Calculated properties

formula	space group	method	V/N [Å3/atom]
H6MnNaSr	F-43m	DFT (r2SCAN)	11.3
SrCaF5	P4/mmm	DFT (r2SCAN)	13.1
As3MgNi6P	P-6m2	DFT (r2SCAN)	12.9
Cs2HgSe	Fm-3m	mBEEF	43.2